Computed values

Task: estimate the r²SCANh result for orthorhombic CaMnO3.
Answer: net moment per formula unit 0.00 μB

Task: estimate the r²SCAN+rVV10 result for K2Sc6Te9 in P-62m.
Answer: magnetic moment 0.00 μB/formula unit